Simulation summary

## orthorhombic Nb2BN (space group Cmcm, no. 63)
r²SCAN+rVV10 results
volume of the conventional unit cell: 176.0 Å³
number of formula units Z: 4

## cubic Cs3TeO4H (space group P-43m, no. 215)
DFT (r2SCAN) results
cell volume (Z = 1): 243.8 Å³

## cubic Ti3Ge (space group Pm-3n, no. 223)
DFT (LDA) results
volume of the conventional unit cell (Z = 2): 119.8 Å³

## orthorhombic V2Ru5P (space group Pbam, no. 55)
DFT (r2SCAN) results
conventional cell volume (16 atoms): 208.5 Å³
volume per atom: 13.03 Å³

## monoclinic Rb2Pb2Se3 (space group P21/c, no. 14)
r²SCAN+rVV10 results
volume of the conventional unit cell: 943.6 Å³
number of atoms in the cell: 28
volume per atom: 33.70 Å³

## GeSiO4 (space group Pmn21)
DFT-PBEsol results
unit cell volume: 103.6 Å³
number of formula units Z: 2

## tetragonal Ca10MgCd (space group I4/mmm, no. 139)
OFR2 results
cell volume V: 888.3 Å³
number of atoms in the cell: 24
volume per atom: 37.01 Å³

## rhombohedral Mg5Au6Sn9 (space group R3m, no. 160)
DFT (r2SCAN) results
cell volume (hexagonal axes, Z = 3): 1443 Å³

## tetragonal ZrPd2Au (space group I4/mmm, no. 139)
DFT (r2SCAN) results
volume of the conventional unit cell (8 atoms): 133.7 Å³

## orthorhombic Co2NbTe2 (space group Pnma, no. 62)
r²SCAN+rVV10 results
cell volume (40 atoms): 796.8 Å³
volume per atom: 19.92 Å³

## trigonal BaK2S2 (space group P-3m1, no. 164)
DFT-PBEsol results
unit cell volume (Z = 1): 158.4 Å³

## beta-LiGaO2
DFT (LDA) results
cell volume V: 172.1 Å³
number of formula units Z: 4